At the HSE06 level, Sc$_4$RuPd$_2$Zn (R$\bar{3}$m) shows a unit cell volume (hexagonal axes, Z = 3) of 425.3 Å³ and a volume per atom of 17.72 Å³. According to PBEsol, In$_4$NSb$_3$ (R3m) has a unit cell volume (hexagonal axes, Z = 3) of 707.6 Å³. According to PBEsol, Ag$_2$HgSiO$_4$ (I$\bar{4}$) has a volume of the unit cell of 213.2 Å³ and a number of formula units Z of 2. According to PET-OMat-S (machine-learned potential), HfFeCo$_4$ (F$\bar{4}$3m) has a unit cell volume (24 atoms) of 305.4 Å³. At the PBE level, Sc$_2$Al$_3$BN$_6$ (Cm) shows a cell volume V (Z = 2) of 260.5 Å³ and a volume per atom of 10.85 Å³. At the r2SCAN level, Na$_2$PdSe$_2$ (Cmcm) shows a conventional cell volume (Z = 4) of 462.2 Å³. At the r²SCAN+rVV10 level, ZnSnP$_2$ (R$\bar{3}$m) shows a unit-cell volume (hexagonal axes) of 2678 Å³ and a number of atoms in the cell of 120. At the r2SCAN level, CsB$_3$Se$_5$ (P2$_1$/c) shows a unit-cell volume (Z = 4) of 844.2 Å³. According to PBEsol+D4, Mg2SeTe (R-3m) has a unit-cell volume (hexagonal axes) of 269.5 Å³, a number of atoms in the cell of 12 and a volume per atom of 22.45 Å³. According to r2SCAN, YZnGa (P63/mmc) has a volume of the unit cell (Z = 2) of 120.6 Å³ and a volume per atom of 20.10 Å³. According to r2SCAN, V$_5$Mn$_4$Fe$_2$ (R$\bar{3}$m) has a unit cell volume (hexagonal axes, Z = 3) of 427.7 Å³ and a volume per atom of 12.96 Å³. At the LDA level, Ge$_3$Si (P$\bar{6}$m2) shows a volume of the conventional unit cell of 169.4 Å³ and a number of formula units Z of 2.